{"formula": "Sr2CaP4 (strontium calcium phosphide)", "sg": "Fdd2", "xc": "r2SCAN + SOC", "remark": "The undoped crystal's own electrons and holes change the coefficient by 10 μV/K or more up to 10¹⁸ per cm³ at 900 K, and the second set's often at heavier doping and lower temperature too. Those values hang on the gap, and on giving electrons and holes the same relaxation time. r2SCAN usually makes a gap too narrow. HSE06 gives these bands a gap of 1.50 eV", "undoped Seebeck coefficient with scattering by density of states (600 K) [μV/K]": -843, "undoped Seebeck coefficient with scattering by density of states (900 K) [μV/K]": -555}
{"formula": "intermetallic Sr4AlBi4", "sg": "P42/nmc", "xc": "r2SCAN+rVV10", "unscreened plasma energy of free electrons [eV]": 1.73, "least unscreened plasma energy over polarisations [eV]": 1.63, "lowest plasmon [eV]": 11.69, "sunlight absorbed by an opaque piece [%]": 68, "daylight through a 10 nm film [%]": 47, "width of hyperbolic range [eV]": 0.00}
{"formula": "CsCaUBr6 (cesium calcium uranium bromide)", "sg": "P-31c", "xc": "r2SCAN+U", "field gradient Vzz (Cs) [×10²¹ V/m²]": -1.97, "field gradient's asymmetry (Cs)": 0.00, "quadrupole coupling size (Cs) [MHz]": 0.164, "highest NQR line (Cs) [MHz]": 0.035, "field gradient Vzz (Ca) [×10²¹ V/m²]": -0.111, "field gradient's asymmetry (Ca)": 0.00}
{"formula": "Ca2GeS3", "sg": "Immm", "case": "holes", "xc": "r2SCAN + SOC", "highest power factor over relaxation time (300 K) [×10¹⁰ W/(m K² s)]": 38, "highest power factor over relaxation time (600 K) [×10¹⁰ W/(m K² s)]": 74, "highest power factor over relaxation time (900 K) [×10¹⁰ W/(m K² s)]": 90}
{"formula": "NaAg2AlF6 (sodium silver aluminum fluoride)", "sg": "Fm-3m", "case": "1.5 GPa", "xc": "GGA-PBEsol", "electron effective mass [electron masses]": 0.45}
{"formula": "N1 O1 Ti4", "sg": "Fdd2", "case": "spin-orbit: if heavy", "xc": "r2SCAN with the coupling to phonons", "Sommerfeld coefficient γ in r2SCAN, with any correction for spin-orbit coupling [mJ/(mol K²)]": 9.17}
{"formula": "ZnC2O4N4H6 (zinc hydrazinecarboxylate)", "sg": "Pc", "xc": "r2SCAN+rVV10", "mean Bader charge (Zn) [e]": 1.33, "mean Bader charge (C) [e]": 2.18, "mean Bader charge (O) [e]": -1.28, "mean Bader charge (N) [e]": -0.84, "mean Bader charge (H) [e]": 0.47}
{"formula": "C8H18Cu3N12O6S2(001)", "sg": "P-1", "case": "outermost layer H, subsurface H, H, C and N", "xc": "r2SCAN+rVV10", "outer atoms move out from slab middle (H) [Å]": -0.08}
{"formula": "V3Tc2O10 (vanadium technetium oxide)", "sg": "P42/mnm", "xc": "r2SCAN+U", "density [g/cm³]": 5.46}
{"formula": "Sr3Pd2P3", "sg": "Cmcm", "xc": "r²SCAN", "plasma frequency [eV]": 2.46, "rms Fermi velocity [×10⁵ m/s]": 4.08, "resistivity times mean free path [×10⁻¹⁶ Ω m²]": 38.2, "lowest plasma frequency [eV]": 1.11, "highest plasma frequency [eV]": 3.65, "resistivity times mean free path along best axis [×10⁻¹⁶ Ω m²]": 19.4}
{"formula": "As1 P1 Sb2", "sg": "R3m", "xc": "r2SCAN+rVV10", "bulk modulus [GPa]": 44}
{"formula": "intermetallic LiMg3Rh2", "sg": "P-3m1", "xc": "r²SCAN", "interband ε2 (0.5 eV)": 79, "interband ε2 (0.75 eV)": 46, "interband ε2 (1 eV)": 28, "interband ε2 (1.25 eV)": 24, "interband ε2 (1.5 eV)": 22, "interband ε2 (2 eV)": 13}